First-principles data

Compound & Space group & Case & Method & Remark & Calculated band gap [eV] & observed \\
\hline
LiH4PCO3 & P21/c & -2.4% uniaxial strain along [010] & HLE16 & - & 7.9 & - \\
Ti4OTe9I4 & #15 & - & HSE06 & - & 1.2 & - \\
Na3Ba2US6 & #12 & - & HSE06 & - & 2.8 & - \\
C17H18N2O3 & #2 & - & r²SCAN+rVV10 & - & 2.5 & - \\
NaBiHf2O6 & #44 & - & HSE06 & - & 4.3 & - \\
C13H13FN2O3 & #2 & - & HSE06 & - & 3.3 & - \\
Na3Mn2NpS6 & C2/m & - & HSE06 & - & 0.0 & - \\
ordered Cd0.5Zn0.5Sb & #29 & - & HSE06 & - & 0.4 & - \\
RbClO4 & #62 & - & r²SCAN+rVV10 & - & 6.6 & - \\
MoGaO3 & #15 & - & HISS & not the ground state & 2.9 & - \\
Cs2FBr & #166 & - & HSE06 & - & 5.6 & - \\
RbAg3Te2 & P-3m1 & +1.6% biaxial strain in the (0001) plane & rMS-RPBEl & - & 2.3 & - \\
C10H13BrO4S & P-1 & - & HSE06 & - & 4.7 & - \\
Nd2Te3O12 & #15 & - & HSE06 & 4f levels left out & 3.5 & - \\
Hf4Co3Al16 & #123 & - & r2SCAN & - & 0.0 & - \\
tetragonal GeS2 & #122 & - & r²SCANh & - & 3.6 & GeS2 (amorphous): optical gap 3.15 eV \\